Calculated properties

Pt2Ru (space group I4/mmm) was studied in GAM, where its volume of the conventional unit cell (6 atoms) equals 91.78 Å³.